{"compound": "TlBaBr3", "space_group": "Cmcm, orthorhombic", "method": "r²SCAN+rVV10", "energy spacing of the two uppermost valence bands [eV]": 0.09}
{"compound": "Y4NiS3", "space_group": "P2/c, monoclinic", "method": "r²SCAN", "worst-axis ρ0λ [×10⁻¹⁶ Ω m²]": 51.8}